compound, space group, theory, remark, result
SnAu3MnMg, R3m, PBEsol, not the ground state, "unit-cell volume (hexagonal axes, Z = 3) 338.8 Å³"
NbTi3ZrN5, I4mm, r²SCAN, -, unit-cell volume 207.7 Å³; number of formula units Z 2; volume per atom 10.38 Å³
CdAg2SiSe2S2, C2, HSE06, -, unit-cell volume (Z = 2) 385.8 Å³; volume per atom 24.11 Å³
Zn4RbP3, P4/mmm, r²SCAN, -, unit-cell volume (8 atoms) 165.0 Å³
PdCs2I3Cl3, R3m, r²SCAN+rVV10, -, unit-cell volume (hexagonal axes) 944.5 Å³; number of atoms in the cell 27
HgSnSe2, R3m, BEEF-vdW, -, "unit-cell volume (hexagonal axes, 12 atoms) 419.8 Å³; volume per atom 34.99 Å³"
pyrochlore Hg2Cu2SF6, -, r²SCAN, -, unit-cell volume (Z = 8) 1238 Å³
SnInAg, P42/mmc, PBEsol, -, unit-cell volume 144.6 Å³; number of formula units Z 2